Computed values

r2SCAN+rVV10 with HSE06 band edges predicts that P42/mnm SnO2(100) on C2/m Na5NpO6(010) has a barrier height for holes going from SnO2 to Na5NpO6 of 0.326 eV and a barrier height for electrons going from Na5NpO6 to SnO2 of 0.238 eV.
r2SCAN+rVV10 with HSE06 band edges predicts that CaGeN2 (001) grown on SrMnO3 (100) has a barrier height for holes going from CaGeN2 to SrMnO3 of 1.45 eV and a barrier height for electrons going from SrMnO3 to CaGeN2 of 3.51 eV.
r2SCAN+rVV10 with HSE06 band edges predicts that BaGeF6 (11-20) grown on CuGaS2 (101) has a barrier height for holes going from BaGeF6 to CuGaS2 of -4.90 eV and a barrier height for electrons going from CuGaS2 to BaGeF6 of 1.47 eV.
r2SCAN+rVV10 with HSE06 band edges predicts that Ba2ZnSb2 (010) grown on CsAuCl3 (112) has a barrier height for holes going from Ba2ZnSb2 to CsAuCl3 of 0.53 eV and a barrier height for electrons going from CsAuCl3 to Ba2ZnSb2 of 0.31 eV.
r2SCAN+rVV10 with HSE06 band edges predicts that NaCl (100) grown on SmSI (0001) (remark: 4f levels left out) has a barrier height for holes going from NaCl to SmSI of -0.800 eV and a barrier height for electrons going from SmSI to NaCl of 2.71 eV.
r2SCAN+rVV10 with HSE06 band edges gives I4/mmm Ca4As2O(001) on I41/amd ZrSiO4(110) a barrier height for holes going from Ca4As2O to ZrSiO4 of 4.74 eV and a barrier height for electrons going from ZrSiO4 to Ca4As2O of 0.110 eV.
r2SCAN+rVV10 with HSE06 band edges predicts that Ca2Si (011) grown on Ba3SiO5 (112) has a barrier height for holes going from Ca2Si to Ba3SiO5 of 3.89 eV and a barrier height for electrons going from Ba3SiO5 to Ca2Si of -0.377 eV.
r2SCAN+rVV10 with HSE06 band edges gives Pmn21 Ag3PSe4(110) on P21/c HfO2(10-1) a barrier height for holes going from Ag3PSe4 to HfO2 of 2.25 eV and a barrier height for electrons going from HfO2 to Ag3PSe4 of -2.09 eV.
r2SCAN+rVV10 with HSE06 band edges gives Pnma CaZrO3(100) on Cmc21 Bi2GeO5(110) a barrier height for holes going from CaZrO3 to Bi2GeO5 of -0.71 eV.
r2SCAN+rVV10 with HSE06 band edges predicts that 6H SiC (0001)B grown on ScCl3 (0001) has a barrier height for holes going from SiC to ScCl3 of 3.06 eV and a barrier height for electrons going from ScCl3 to SiC of 0.822 eV.
r2SCAN+rVV10 with HSE06 band edges gives BaZnF4 (110) grown on Si2N2O (100) a barrier height for holes going from BaZnF4 to Si2N2O of -1.87 eV and a barrier height for electrons going from Si2N2O to BaZnF4 of -1.36 eV.
r2SCAN+rVV10 with HSE06 band edges predicts that Si (110) grown on CdZnTe2 (100) [zincblende (110)] has a barrier height for holes going from Si to CdZnTe2 of 0.46 eV and a barrier height for electrons going from CdZnTe2 to Si of 0.05 eV.
r2SCAN+rVV10 with HSE06 band edges gives CuCrO2 (1-102) grown on cubic CdSe (100) a barrier height for holes going from CuCrO2 to CdSe of 0.14 eV and a barrier height for electrons going from CdSe to CuCrO2 of 2.01 eV.
r2SCAN+rVV10 with HSE06 band edges gives Ca4As2O (001) grown on Cu3NbS4 (110) a barrier height for holes going from Ca4As2O to Cu3NbS4 of 1.62 eV and a barrier height for electrons going from Cu3NbS4 to Ca4As2O of 0.90 eV.
r2SCAN+rVV10 with dielectric-dependent hybrid r2SCAN band edges predicts that GaSb (100) grown on CuInTe2 (001), lattice match 2 (remark: not checked against measurements) has a barrier height for holes going from GaSb to CuInTe2 of 0.00 eV and a barrier height for electrons going from CuInTe2 to GaSb of -0.21 eV.
r2SCAN+rVV10 with HSE06 band edges gives CsPbCl3 (100) grown on ZnTe (110) a barrier height for holes going from CsPbCl3 to ZnTe of -0.45 eV.